Computed values

| Formula | Space group | Theory | Remark | Magnetic moment [μB/formula unit] |
|---|---|---|---|---|
| orthorhombic Rh2Ce3Si2 | Pbcm | r²SCAN | - | 0.00 |
| tetragonal MnCoMg30O32 | P4/mmm | r2SCAN+U | the magnetic order is undecided | 2.00 |
| Hg2MoO4 | P2/c | r2SCAN+U+rVV10 | - | 0.00 |
| trigonal V4Sn2C3Ge3 | P3m1 | GGA-PBEsol | another spin order may be lower | 2.77 |
| rhombohedral Tl6TeO12 | R-3 | r2SCAN+rVV10 | - | 0.00 |
| trigonal Fe2Mn | P-3m1 | GGA-PBE | another spin order may be lower | 5.14 |
| monoclinic IrHg3K2O6 | C2/m | r²SCAN | - | 0.00 |
| ilmenite-type CuVO3 | R-3 | r2SCAN+U+rVV10 | - | 0.00 |
| trigonal LiNaGeF6 | P-31c | r2SCANh | - | 0.00 |
| Ca8MgNiPtCd | Imm2 | r²SCAN | - | 0.00 |
| triclinic V3MgO8 | P1 | r²SCAN | - | 1.00 |
| trigonal Ni3Co5SiGe3 | P3m1 | LDA | - | 0.04 |